We ran DFT-r2SCAN on CeAuGe [P63mc] and found that its EFG tensor eigenvalue Vzz for Ge is -3.88 ×10²¹ V/m², its asymmetry parameter of the electric field gradient at Ge is 0.01, its size of the Ge NMR quadrupolar coupling CQ is 18.4 MHz and its highest-frequency Ge NQR line is 3.06 MHz.
When Ba2YNbO6 [I4/m] is calculated with DFT-r2SCAN, the EFG tensor eigenvalue Vzz for Ba is -3.41 ×10²¹ V/m², the asymmetry parameter of the electric field gradient at Ba is 0.00, the size of the Ba NMR quadrupolar coupling CQ is 19.4 MHz, the highest-frequency Ba NQR line is 9.72 MHz, the EFG tensor eigenvalue Vzz for Y is 0.027 ×10²¹ V/m² and the asymmetry parameter of the electric field gradient at Y is 0.00.
We ran DFT-r2SCAN on SrScPd2Al [I-4m2] and found that its EFG tensor eigenvalue Vzz for Al is 0.57 ×10²¹ V/m², its asymmetry parameter of the electric field gradient at Al is 0.00, its size of the Al NMR quadrupolar coupling CQ is 2.02 MHz and its highest-frequency Al NQR line is 0.607 MHz.
When Y5InSi2 [I4/mcm] is calculated with DFT-r2SCAN, the EFG tensor eigenvalue Vzz for In is -1.01 ×10²¹ V/m², the asymmetry parameter of the electric field gradient at In is 0.00, the size of the In NMR quadrupolar coupling CQ is 18.9 MHz, the highest-frequency In NQR line is 3.15 MHz, the EFG tensor eigenvalue Vzz for Si is 2.29 ×10²¹ V/m² and the asymmetry parameter of the electric field gradient at Si is 0.33.
When K2SmMoO4(PO4) [Ibca] is calculated with DFT-r2SCAN, the EFG tensor eigenvalue Vzz for K is -2.81 ×10²¹ V/m², the asymmetry parameter of the electric field gradient at K is 0.38, the size of the K NMR quadrupolar coupling CQ is 4.10 MHz, the highest-frequency K NQR line is 2.10 MHz, the EFG tensor eigenvalue Vzz for Mo is 3.40 ×10²¹ V/m² and the asymmetry parameter of the electric field gradient at Mo is 0.63.
When C16H8N2 [P-1] is calculated with r2SCAN+rVV10, the EFG tensor eigenvalue Vzz for N is -8.25 ×10²¹ V/m², the asymmetry parameter of the electric field gradient at N is 0.10, the size of the N NMR quadrupolar coupling CQ is 4.08 MHz and the highest-frequency N NQR line is 3.16 MHz.
When AgBSe2 [Cc] is calculated with DFT-r2SCAN, the EFG tensor eigenvalue Vzz for Ag is -7.83 ×10²¹ V/m², the asymmetry parameter of the electric field gradient at Ag is 0.87, the EFG tensor eigenvalue Vzz for B is 2.14 ×10²¹ V/m², the asymmetry parameter of the electric field gradient at B is 0.23, the size of the B NMR quadrupolar coupling CQ is 2.10 MHz and the highest-frequency B NQR line is 1.06 MHz.
When ScMg4Pd5 [P4/mmm] is calculated with DFT-r2SCAN, the EFG tensor eigenvalue Vzz for Sc is 1.22 ×10²¹ V/m², the asymmetry parameter of the electric field gradient at Sc is 0.00, the size of the Sc NMR quadrupolar coupling CQ is 6.48 MHz and the highest-frequency Sc NQR line is 1.39 MHz.
We ran r2SCAN+U on Mn3ClF5 [Cmmm] and found that its EFG tensor eigenvalue Vzz for Cl is 8.48 ×10²¹ V/m², its asymmetry parameter of the electric field gradient at Cl is 0.50, its size of the Cl NMR quadrupolar coupling CQ is 16.8 MHz and its highest-frequency Cl NQR line is 8.73 MHz.
We ran DFT-r2SCAN on Ba5Sr2Ca2 [P-3m1] and found that its EFG tensor eigenvalue Vzz for Sr is 1.43 ×10²¹ V/m², its asymmetry parameter of the electric field gradient at Sr is 0.70, its size of the Sr NMR quadrupolar coupling CQ is 10.6 MHz, its highest-frequency Sr NQR line is 1.69 MHz, its EFG tensor eigenvalue Vzz for Ca is 0.93 ×10²¹ V/m² and its asymmetry parameter of the electric field gradient at Ca is 0.48.
When K2ZrBr2Cl4 [C2/m] is calculated with r2SCAN+rVV10, the EFG tensor eigenvalue Vzz for Cl is 4.07 ×10²¹ V/m², the asymmetry parameter of the electric field gradient at Cl is 0.05, the size of the Cl NMR quadrupolar coupling CQ is 8.03 MHz and the highest-frequency Cl NQR line is 4.02 MHz.
We ran r2SCAN+rVV10 on TlUSe3 [C2/m] and found that its EFG tensor eigenvalue Vzz for Tl is 11.5 ×10²¹ V/m² and its asymmetry parameter of the electric field gradient at Tl is 0.67.
When Y3RuO7 [C2221] is calculated with DFT-r2SCAN, the EFG tensor eigenvalue Vzz for Ru is 9.37 ×10²¹ V/m², the asymmetry parameter of the electric field gradient at Ru is 0.34, the size of the Ru NMR quadrupolar coupling CQ is 104 MHz and the highest-frequency Ru NQR line is 30.6 MHz.
We ran DFT-r2SCAN on Pb4ZrSb3O13 [R3m] and found that its EFG tensor eigenvalue Vzz for Zr is -0.18 ×10²¹ V/m², its asymmetry parameter of the electric field gradient at Zr is 0.00, its size of the Zr NMR quadrupolar coupling CQ is 0.776 MHz, its highest-frequency Zr NQR line is 0.233 MHz, its EFG tensor eigenvalue Vzz for Sb is -7.65 ×10²¹ V/m² and its asymmetry parameter of the electric field gradient at Sb is 0.25.
When AuSn4Sb2 [C2/m] is calculated with r2SCAN+rVV10, the EFG tensor eigenvalue Vzz for Sb is 7.79 ×10²¹ V/m², the asymmetry parameter of the electric field gradient at Sb is 0.13, the size of the Sb NMR quadrupolar coupling CQ is 102 MHz and the highest-frequency Sb NQR line is 30.6 MHz.
We ran DFT-r2SCAN on TaNiRuIr [Pmmm] and found that its EFG tensor eigenvalue Vzz for Ta is -5.12 ×10²¹ V/m², its asymmetry parameter of the electric field gradient at Ta is 0.79, its size of the Ta NMR quadrupolar coupling CQ is 392 MHz, its highest-frequency Ta NQR line is 78.4 MHz, its EFG tensor eigenvalue Vzz for Ni is -1.17 ×10²¹ V/m² and its asymmetry parameter of the electric field gradient at Ni is 0.15.